At the r²SCAN+rVV10 level, InCaBr3 (Cmcm, orthorhombic) shows an electron effective mass mn* (density of states) of 0.50 m_0, an effective density of states in the conduction band at 300 K of 9e+18 per cm³, an energy separation between the two lowest conduction bands of 0.74 eV, an effective mass of holes of 1.6 m_0, a valence-band density-of-states effective mass of 1.6 m_0 and a VB effective density of states at 300 K of 5e+19 per cm³.